Compound & Symmetry & Method & Remark & Result \\
\hline
titanium (0001)/magnesium telluride (10$\bar{1}$0) junction, coincidence cell 2 & - & r2SCAN+rVV10 & this method failed a lab check: work of separation & work of interfacial separation 1.75 J/m² \\
Sc2Mg2Cu3 & R-3m & r2SCAN & metallic, and in good metals electrons carry most of the heat & electron thermal conductivity k$_{e}$ at 300 K (WF law) 25 W/(m·K); bulk/shear modulus ratio 2.28; P-wave velocity V$_{P}$ 5.01 km s⁻¹; transverse elastic wave velocity v$_{t}$ 2.64 km s⁻¹; Debye sound velocity v$_{D}$ 2.95 km s⁻¹; Debye temperature (Θ$_{D}$) 337 K; amorphous limit of the lattice thermal conductivity 0.84 W/(m·K) \\
TlCdCrF$_{6}$ & Imma, orthorhombic & r2SCAN+U & - & energy above hull (E$_{hull}$) 29 meV atom⁻¹; crystal density 5.78 g/cm3; spin-orbit-corrected formation energy per atom -2.601 eV per atom \\
BaAg$_{2}$S$_{2}$ & Pnma, orthorhombic & r2SCAN shifted to the HSE06 gap & - & long-wavelength refractive index 2.62; ε$_{∞}$ 6.86; refractive index at 589 nm 2.88; zero-frequency electronic birefringence Δn(0) 0.109; optical anisotropy Δn (589 nm) 0.405; photon energy hν at the 1 per micron onset of direct absorption 1.46 eV \\